With r2SCAN, we obtain for BaIrSi3 (I4mm, #107) a cell volume (10 atoms) of 193.9 Å³.
Calculations on Ga5P2As3 (R3m, #160) with GFN1-xTB (tight binding) yield a cell volume V (hexagonal axes) of 700.0 Å³ and a number of formula units Z of 3.
Calculations on YLuTa2O8 (C2, #5) with PBE yield a unit cell volume (Z = 2) of 297.4 Å³.
Calculations on europium (Im-3m, #229) with HSE06 yield a unit-cell volume (2 atoms) of 99.48 Å³.
Calculations on VCr (Fd-3m) with r2SCAN+rVV10 yield a unit cell volume (16 atoms) of 192.8 Å³.
Calculations on ScZrRuRh (F-43m) with PBEsol yield a volume of the unit cell of 264.7 Å³ and a number of formula units Z of 4.
Calculations on AlGaAs2 (P4/mmm, #123) with PET-OMAD-S (machine-learned potential) yield a unit cell volume of 73.35 Å³ and a number of formula units Z of 1.
With r2SCAN, we obtain for Sc6AgGa2 (P42/mnm, #136) a unit cell volume of 379.8 Å³ and a number of formula units Z of 2.
Calculations on InGa3PAs3 (Pmm2) with r2SCAN yield a volume of the unit cell (8 atoms) of 187.6 Å³.
With MACE-MPA-0 (machine-learned potential), we obtain for Ni2PdSn (Cmcm, #63) a cell volume V (16 atoms) of 226.0 Å³.
With PBEsol, we obtain for Rb2MnTe2 (Ibam, #72) a cell volume V of 766.1 Å³ and a number of formula units Z of 4.
With r2SCAN, we obtain for Ni3GeSi5 (P3m1) a unit cell volume of 121.0 Å³ and a number of atoms in the cell of 9.
Calculations on TlBa2I5 (I4/mcm, #140) with r2SCAN+rVV10 yield a volume of the conventional unit cell of 1329 Å³, a number of formula units Z of 4 and a volume per atom of 41.52 Å³.
With r2SCAN, we obtain for Ba2Mo2NO5 (P4/mmm, #123) a unit cell volume (10 atoms) of 131.7 Å³.
With r2SCAN+SOC, we obtain for Hf2TaC2N (Imm2) a unit cell volume of 140.6 Å³ and a number of atoms in the cell of 12.
Calculations on SrCaBiS4 (P-1) with r2SCAN+rVV10 yield a conventional cell volume (14 atoms) of 349.9 Å³.
With r2SCAN, we obtain for InSnF3 (P212121, #19) a unit cell volume of 402.4 Å³, a number of atoms in the cell of 20 and a volume per atom of 20.12 Å³.
With BLYP, we obtain for AgAlTe2 (P3m1) a unit cell volume (4 atoms) of 139.6 Å³.
With r2SCAN, we obtain for SmPdSn (Pnma, #62) a unit-cell volume of 274.4 Å³ and a number of formula units Z of 4.
Calculations on Mg4Bi6O13 (Amm2, #38) with r2SCAN yield a unit cell volume (46 atoms) of 711.3 Å³ and a volume per atom of 15.46 Å³.
Calculations on NaLi2AgI4 (I-42m) with r2SCAN+D4 yield a cell volume V (16 atoms) of 569.0 Å³.
Calculations on MgScHf (P3m1) with revTPSS yield a cell volume V (Z = 1) of 67.98 Å³.
Calculations on Zr10Pb3Bi5 (P-62m, #189) with r2SCAN yield a volume of the conventional unit cell (Z = 1) of 425.7 Å³ and a volume per atom of 23.65 Å³.
Calculations on MgZn5O6 (P31m, #157) with PBEsol yield a volume of the conventional unit cell (Z = 1) of 141.7 Å³.
Calculations on Sc(CN2)F (Pmmm, #47) with r2SCAN yield a conventional cell volume of 71.40 Å³ and a number of atoms in the cell of 5.
With vdW-DF-C09, we obtain for Ga4SiGeTe2 (I-4, #82) a volume of the conventional unit cell of 426.3 Å³ and a number of atoms in the cell of 16.
With rev-vdW-DF2, we obtain for AlIn3N3As (Pm, #6) a cell volume V of 135.2 Å³ and a number of formula units Z of 1.
Calculations on Sc3InO6 (R-3, #148) with TM yield a cell volume (hexagonal axes) of 747.6 Å³ and a number of atoms in the cell of 60.
With HSE06, we obtain for Pt5GeP (P4/mmm, #123) a conventional cell volume of 106.0 Å³, a number of formula units Z of 1 and a volume per atom of 15.15 Å³.
With r2SCAN, we obtain for Ti4Sb3Te (P63/mmc, #194) a unit cell volume of 355.8 Å³ and a number of formula units Z of 2.
With r2SCAN+rVV10, we obtain for Tl2AgSbSe3 (P213) a conventional cell volume of 835.8 Å³ and a number of formula units Z of 4.
With r2SCAN, we obtain for Ti3Rh2Cu (P4/mmm, #123) a volume of the conventional unit cell of 87.54 Å³ and a number of atoms in the cell of 6.